Co4ZnGa11 (P2/m) by DFT (r2SCAN) => E_hull 0.0 meV/atom, cohesion energy 3.42 eV per atom, electronic density of states at the Fermi level N(EF) 0.35 per eV per atom, band-structure Sommerfeld coefficient γ_band 13.3 mJ/(mol K²), mass per unit volume 7.28 g/cc
rhombohedral W2Co3Ni3 (No. 155) by PBEsol+DMFT => Sommerfeld parameter γ 17.904 mJ/(mol K²)
WCo3, (100) film, about 8 Å thick ({0001} on the underlying hexagonal axes), with Ir for the outermost Co by PBEsol+DMFT => Sommerfeld parameter γ 16.328 mJ/(mol K²)
NiSn alloyed with Cu at 1 of 10 Ni positions by DFT (r2SCAN) => ΔV/V on formation from the elements -10.23 %, heat of formation -0.2509 eV/atom, ΔE vs. competing phases -0.0003 eV/atom
monoclinic Co4PdPt3 (No. 12) by DFT (r2SCAN) => E_hull 69 meV/atom, cohesion energy 5.06 eV per atom, electronic density of states at the Fermi level N(EF) 0.72 per eV per atom, band-structure Sommerfeld coefficient γ_band 13.60 mJ/(mol K²), mass per unit volume 14.46 g/cc, ΔHf (incl. SOC) -0.049 eV per atom
rhombohedral Ti2ZnN (No. 166), +0.8% strain applied along the [1-100] axis by PBEsol+DMFT => Sommerfeld parameter γ 8.468 mJ/(mol K²)
amorphous Zr41Be23Ti14Cu12Ni10 (at.%) by DFT (r2SCAN) (remark: a learned potential made the glass) => density of states N(EF) 0.82 per eV per atom, bare electronic specific heat coefficient 2.3 ×10⁻⁴ k_B/K per atom
tetragonal TiB (No. 141) by PBEsol+DMFT => Sommerfeld parameter γ 2.522 mJ/(mol K²) [experiment: TiB (Pnma): Sommerfeld coefficient 2.96 mJ/(mol K²)]
orthorhombic PtGe2 (No. 58) by DFT (r2SCAN) => constant-volume heat capacity (Cv, 50 K) 24.3 J/(mol K), constant-volume heat capacity (Cv, 100 K) 50.7 J/(mol K), constant-volume heat capacity (Cv, 200 K) 67.2 J/(mol K), constant-volume heat capacity (Cv, 298 K) 71.1 J/(mol K), constant-volume heat capacity (Cv, 600 K) 73.8 J/(mol K), constant-volume heat capacity (Cv, 1000 K) 74.4 J/(mol K)
Co2CuSn4 (R-3m), (10-11) surface, 7.0 Å film by PBEsol+DMFT => Sommerfeld parameter γ 15.792 mJ/(mol K²)
rhombohedral Li3CrU3S8 (No. 166) by DFT (r2SCAN) => E_hull 53 meV/atom, cohesion energy 4.84 eV per atom, electronic density of states at the Fermi level N(EF) 0.20 per eV per atom, band-structure Sommerfeld coefficient γ_band 7.0 mJ/(mol K²), mass per unit volume 5.40 g/cc, ΔHf (incl. SOC) -1.613 eV per atom
monoclinic Zr2TiNi3PdAs4 (No. 6) by DFT (r2SCAN) => E_hull 42 meV/atom, cohesion energy 4.97 eV per atom, electronic density of states at the Fermi level N(EF) 0.21 per eV per atom, band-structure Sommerfeld coefficient γ_band 5.4 mJ/(mol K²), mass per unit volume 7.61 g/cc
tetragonal MgZrN2 (No. 141) by r2SCAN, harmonic, at constant volume => harmonic heat capacity CV at 298 K (r2SCAN) 76.0 J/(mol K)
Ti6C5 (C2/m) by PBEsol+DMFT at 600 K with a fixed double counting => relative DMFT spectral weight of the magnetic ions at the poorer gap edge (taken as 0 for no gap or a gap set by a wide band) 0.00 %, electronic heat capacity coefficient by DMFT 7.93 mJ/(mol K²)
monoclinic Y2Mo4O15 (No. 14) by DFT (r2SCAN) => vibrational entropy at 50 K 44 J/(mol K), vibrational entropy at 100 K 136 J/(mol K), vibrational entropy at 200 K 317 J/(mol K), vibrational entropy at 298 K 460 J/(mol K), vibrational entropy at 600 K 764 J/(mol K), vibrational entropy at 1000 K 1014 J/(mol K)
half-Heusler LiCdSb by r2SCAN+rVV10 => constant-volume heat capacity (Cv, 50 K) 28.5 J/(mol K), constant-volume heat capacity (Cv, 100 K) 51.0 J/(mol K), constant-volume heat capacity (Cv, 200 K) 66.6 J/(mol K), constant-volume heat capacity (Cv, 298 K) 70.8 J/(mol K), constant-volume heat capacity (Cv, 600 K) 73.8 J/(mol K), constant-volume heat capacity (Cv, 1000 K) 74.4 J/(mol K)
TiNb4Se8 (P63/mmc), double counting: fixed, bands: pbesol, kelvin: 600 by PBEsol+DMFT at 600 K with a fixed double counting => relative DMFT spectral weight of the magnetic ions at the poorer gap edge (taken as 0 for no gap or a gap set by a wide band) 0.00 %, electronic heat capacity coefficient by DMFT 17 mJ/(mol K²)
LaZnAl (Pnma) by DFT (r2SCAN) => E_hull 0.0 meV/atom, cohesion energy 3.48 eV per atom, electronic density of states at the Fermi level N(EF) 0.29 per eV per atom, band-structure Sommerfeld coefficient γ_band 2.07 mJ/(mol K²), mass per unit volume 5.57 g/cc
SnMo2O5 (P21/c) by PET-MAD, harmonic, at constant volume, on a structure that the potential relaxed and DFT didn't => harmonic heat capacity at 298 K by a learned potential 157.6 J/(mol K)
orthorhombic Pd3AuB (No. 38) by DFT (r2SCAN) => E_hull 59 meV/atom, cohesion energy 4.55 eV per atom, electronic density of states at the Fermi level N(EF) 0.33 per eV per atom, band-structure Sommerfeld coefficient γ_band 3.90 mJ/(mol K²), mass per unit volume 12.34 g/cc, ΔHf (incl. SOC) -0.166 eV per atom
monoclinic AgCd5 (No. 8) by r2SCAN, harmonic, at constant volume => harmonic heat capacity CV at 298 K (r2SCAN) 147.6 J/(mol K)
triclinic YbCdP2O7 (No. 2) by DFT (r2SCAN) => E_hull 56 meV/atom, cohesion energy 5.24 eV per atom, electronic density of states at the Fermi level N(EF) 0.32 per eV per atom, band-structure Sommerfeld coefficient γ_band 8.4 mJ/(mol K²), mass per unit volume 5.69 g/cc, ΔHf (incl. SOC) -2.535 eV per atom
tetragonal Y2HfPd9 (No. 123) by DFT (r2SCAN) => E_hull 0.0 meV/atom, cohesion energy 5.18 eV per atom, electronic density of states at the Fermi level N(EF) 0.24 per eV per atom, band-structure Sommerfeld coefficient γ_band 7.0 mJ/(mol K²), mass per unit volume 10.9 g/cc, ΔHf (incl. SOC) -0.888 eV per atom
Mg3Ni2O6 (I4/mmm) by PBEsol+DMFT => Sommerfeld parameter γ 43.59 mJ/(mol K²)
ZnCr3(SO4)6 (R3) by DFT (r2SCAN) => E_hull 12 meV/atom, cohesion energy 4.51 eV per atom, electronic density of states at the Fermi level N(EF) 0.21 per eV per atom, band-structure Sommerfeld coefficient γ_band 16.7 mJ/(mol K²), mass per unit volume 3.13 g/cc
trigonal CsTl(SO4)2 (No. 147) by DFT (r2SCAN) => constant-volume heat capacity (Cv, 50 K) 72 J/(mol K), constant-volume heat capacity (Cv, 100 K) 116 J/(mol K), constant-volume heat capacity (Cv, 200 K) 168 J/(mol K), constant-volume heat capacity (Cv, 298 K) 204 J/(mol K), constant-volume heat capacity (Cv, 600 K) 260 J/(mol K), constant-volume heat capacity (Cv, 1000 K) 283 J/(mol K)
MgAg2Ga2 (I4/mmm) by DFT (r2SCAN) => E_hull 105 meV/atom, cohesion energy 2.62 eV per atom, electronic density of states at the Fermi level N(EF) 0.34 per eV per atom, band-structure Sommerfeld coefficient γ_band 4.00 mJ/(mol K²), mass per unit volume 6.75 g/cc
HfNi2Te3 (C2/m) by PBEsol+DMFT => Sommerfeld parameter γ 17.724 mJ/(mol K²)
orthorhombic ScSbO4 (No. 65) by DFT (r2SCAN) => constant-volume heat capacity (Cv, 50 K) 9.6 J/(mol K), constant-volume heat capacity (Cv, 100 K) 36.6 J/(mol K), constant-volume heat capacity (Cv, 200 K) 82.8 J/(mol K), constant-volume heat capacity (Cv, 298 K) 109.2 J/(mol K), constant-volume heat capacity (Cv, 600 K) 136.8 J/(mol K), constant-volume heat capacity (Cv, 1000 K) 144.6 J/(mol K)
VMo2Te4Se2 (P3m1) by r2SCAN+rVV10 => E_hull 74 meV/atom, cohesion energy 4.06 eV per atom, electronic density of states at the Fermi level N(EF) 0.19 per eV per atom, band-structure Sommerfeld coefficient γ_band 3.96 mJ/(mol K²), mass per unit volume 6.81 g/cc, ΔHf (incl. SOC) -0.455 eV per atom
amorphous In2O3–ZnO (37.9 mol% In2O3, 62.1 mol% ZnO) by r2SCAN+rVV10 (remark: a learned potential made the glass) => vibrational entropy at 300 K 2.80 k_B per atom, ZPVE 58.1 meV/atom
trigonal HfZr3Bi2P2 (No. 156) by DFT (r2SCAN) => E_hull 0.0 meV/atom, cohesion energy 5.42 eV per atom, electronic density of states at the Fermi level N(EF) 0.25 per eV per atom, band-structure Sommerfeld coefficient γ_band 4.80 mJ/(mol K²), mass per unit volume 8.87 g/cc, ΔHf (incl. SOC) -1.060 eV per atom